DFT results

## ordered CaMg₀.₇₅Zn₀.₂₅ (space group No. 123)
r²SCAN results
nearest-neighbour Ca–Zn distance: 3.21 Å
nearest-neighbour Ca–Mg distance: 3.42 Å

## Zr₂Ni₃Zn (space group No. 194)
r²SCAN results
d_NN(Ni–Ni): 2.45 Å
nearest-neighbour Ni–Zn distance: 2.47 Å
nearest-neighbour Zr–Ni distance: 2.83 Å

## RbAgPu₂S₄ (space group No. 63)
r2SCAN+rVV10 results
nearest-neighbour Ag–S distance: 2.50 Å
nearest-neighbour Pu–S distance: 2.79 Å
nearest-neighbour Rb–S distance: 3.20 Å

## W₂MoTe₄S₂ (space group No. 156)
r2SCAN+rVV10 results
nearest-neighbour W–S distance: 2.46 Å
nearest-neighbour Mo–Te distance: 2.70 Å
nearest-neighbour W–Te distance: 2.70 Å

## Pt₄AgB (space group No. 15)
r²SCAN results
nearest-neighbour Pt–B distance: 2.09 Å
nearest-neighbour Pt–Ag distance: 2.82 Å

## Ca₄S₃ (space group No. 166)
r2SCAN+rVV10 results
nearest-neighbour Ca–S distance: 2.82 Å

## TlMnNpS₄ (space group No. 11)
r²SCAN results
nearest-neighbour Mn–S distance: 2.22 Å
nearest-neighbour Np–S distance: 2.73 Å
nearest-neighbour Tl–S distance: 3.15 Å

## MnRuAs4 (space group P2/m)
r²SCAN results
d_NN(As–As): 2.47 Å
nearest-neighbour Ru–As distance: 2.47 Å
nearest-neighbour Mn–As distance: 2.48 Å